Computed values

Sr4FeSnO8 (P4/mmm)
functional: r2SCAN+U
magnetic moment at the Fe site: 3.49 μ_B

triclinic In4Sn3O12 (P1)
functional: r2SCAN meta-GGA
remark: signs depend on the cell's orientation
linear electrooptic coefficient r33 (ionic term): -1.29 pm/V
linear electrooptic coefficient r22 (ionic term): -0.49 pm/V
linear electrooptic coefficient r32 (ionic term): 0.61 pm/V
linear electrooptic coefficient r43 (ionic term): 0.56 pm/V
linear electrooptic coefficient r23 (ionic term): -0.60 pm/V
linear electrooptic coefficient r13 (ionic term): -0.53 pm/V

Y6PtTe2 (P-62m)
functional: r2SCAN+rVV10
remark: metallic, and in good metals electrons carry most of the heat
Pugh's ratio B/G: 2.03
longitudinal sound velocity: 4.03 km s⁻¹
v_t: 2.20 km s⁻¹
average sound speed v_avg: 2.45 km s⁻¹
Θ_D: 244 K
κ_min: 0.52 W/(m·K)

MgVCl4 (P2/m)
functional: r2SCAN + spin-orbit coupling
magnetocrystalline anisotropy constant: 0.018 MJ/m³
E_MCA: 0.014 meV per magnetic atom